## EuAuSb in P63/mmc
r²SCAN+rVV10 results
site moments (Eu): 6.89 μB
site moments (Sb): -0.04 μB

## VPdCu in P4/nmm
DFT-r2SCAN results
site moments (V): 0.50 μB

## TiTaMnFe in P4mm
DFT-r2SCAN results
site moments (Ti): -0.20 μB
site moments (Ta): -0.11 μB
site moments (Mn): -0.07 μB
site moments (Fe): 0.79 μB

## Y6Ge2C in P21/c
DFT-r2SCAN results
site moments (C): -0.05 μB

## KZnPuBr6 in P-31c
r²SCAN+U results
site moments (Pu): 4.81 μB

## Co3Ni in P-6m2
DFT-r2SCAN results
site moments (Ni): 0.79 μB

## NiPd5 in P4/mmm
DFT-r2SCAN results
site moments (Ni): 1.11 μB

## K2BaNpF8 in I-4m2
r²SCAN+U results
site moments (Np): 2.66 μB

## FeCo7 in Fmmm
DFT-r2SCAN results
site moments (Fe): 2.91 μB

## Eu6CrSi2S14 in P3
DFT-r2SCAN results
site moments (Cr): 2.62 μB

## Zr3Fe8Al in P3m1
DFT-r2SCAN results
site moments (Al): -0.15 μB

## CsIn2NpBr6 in R3
r²SCAN+rVV10 results
site moments (Np): 3.75 μB

## CrPaTaO6 in C2/c
r²SCAN+U results
site moments (Cr): 3.15 μB
site moments (Pa): 0.03 μB

## ScTi5In2 in Amm2
DFT-r2SCAN results
site moments (Sc): 0.33 μB

## Sc2Co2Sn in Immm
DFT-r2SCAN results
site moments (Sc): -0.31 μB
site moments (Co): 1.22 μB

## Ni5SnS in P4/mmm
DFT-r2SCAN results
site moments (S): 0.03 μB

## LiTiCoH6 in F-43m
DFT-r2SCAN results
site moments (Ti): 0.99 μB
site moments (Co): 0.62 μB

## TiMnSn in P63/mmc
DFT-r2SCAN results
site moments (Ti): -1.28 μB
site moments (Mn): 3.60 μB

## Cs2PaBr2Cl4 in C2/m
r²SCAN+rVV10 results
site moments (Pa): 0.92 μB

## Rb6IrF12 in R-3
DFT-r2SCAN results
site moments (Ir): 0.95 μB

## CePuCl6 in P-6
r²SCAN+U results
site moments (Ce): 0.99 μB
site moments (Pu): 4.80 μB